HfSiO4 (space group I41/amd) was studied in HSE06 with spin-orbit coupling, where its offset of the lowest direct bandgap above the fundamental bandgap (HSE06 hybrid functional with spin–orbit interaction) equals 0.39 eV and its decrease in the HSE06 bandgap on including SOC equals 0.00 eV.